| compound | space group | method | remark | result |
|---|---|---|---|---|
| GaVO4 | P3121 | r2SCAN | - | conventional cell volume 278.5 Å³; number of formula units Z 3 |
| Ca3CdO4 | R-3m | SevenNet-0 (machine-learned potential) | - | conventional cell volume (hexagonal axes, 48 atoms) 672.8 Å³ |
| rock-salt ZrC | Fm-3m | PET-OMAD-S (machine-learned potential) | - | conventional cell volume 101.7 Å³; number of formula units Z 4; volume per atom 12.72 Å³ |
| NbRu4Al3 | Cmmm | r2SCAN | - | conventional cell volume (Z = 4) 445.3 Å³ |
| RbAgHfTe3 | P21/m | r²SCAN+rVV10 | - | conventional cell volume (Z = 2) 381.4 Å³; volume per atom 31.78 Å³ |
| Ti3Ta | Fm-3m | r²SCAN+rVV10 | - | conventional cell volume (16 atoms) 276.3 Å³ |
| SbTeSe4 | P2/m | r²SCAN+rVV10 | - | conventional cell volume (Z = 1) 162.1 Å³ |
| CdI2-type SiS2 | - | r²SCAN+D3(BJ) | - | conventional cell volume 54.32 Å³; number of atoms in the cell 3; volume per atom 18.11 Å³ |
| PdAu5Cd | Cm | r2SCAN | - | conventional cell volume 243.2 Å³; number of atoms in the cell 14 |
| K4HgP2 | R-3m | PET-OMAD-S (machine-learned potential) | - | conventional cell volume (hexagonal axes) 729.3 Å³; number of atoms in the cell 21 |
| In3GaN4 | R3m | CHGNet 0.3.0 (machine-learned potential) | - | conventional cell volume (hexagonal axes) 359.9 Å³; number of formula units Z 3 |
| PdTe2 | Pnnm | HSE06 | doubtful: it relaxed to a cell whose proportions differ from the given one's by over 8% | conventional cell volume 154.9 Å³; number of formula units Z 2 |
| GaAlAsSb | R3m | PBEsol | - | conventional cell volume (hexagonal axes) 309.1 Å³; number of atoms in the cell 12 |
| Ta4Cu | I4/m | PET-OMat-S (machine-learned potential) | - | conventional cell volume (Z = 2) 172.5 Å³ |
| Ca3Ta2O3S4 | P63 | SevenNet-l3i5 (machine-learned potential) | - | conventional cell volume (Z = 2) 453.3 Å³; volume per atom 18.89 Å³ |
| ordered Ta0.2Nb0.8Ru | P2/m | PBEsol | - | conventional cell volume 154.7 Å³; number of atoms in the cell 10; volume per atom 15.47 Å³ |
| TaWMoP3 | Cm | r2SCAN | - | conventional cell volume 178.7 Å³; number of formula units Z 2 |
| InS | P63/mmc | PET-OMat-S+D3(BJ) (machine-learned potential) | - | conventional cell volume (Z = 4) 210.6 Å³ |
| RbGdBeSe3 | Cmcm | r²SCAN+rVV10 | - | conventional cell volume 659.0 Å³; number of formula units Z 4 |
| Zr3Cd | Pm-3n | PBEsol | - | conventional cell volume (8 atoms) 169.8 Å³; volume per atom 21.23 Å³ |
| La2Y2O5Se | P-3m1 | r2SCAN | - | conventional cell volume 169.2 Å³; number of atoms in the cell 10 |
| BaSiP2O8 | C2/m | r2SCAN | - | conventional cell volume 299.2 Å³; number of atoms in the cell 24; volume per atom 12.47 Å³ |
| IrCo4Pt | P-3m1 | PBEsol | - | conventional cell volume 72.78 Å³; number of atoms in the cell 6 |
| MgCd3Hg2Se6 | P3m1 | HISS+SOC | - | conventional cell volume (Z = 1) 337.6 Å³; volume per atom 28.13 Å³ |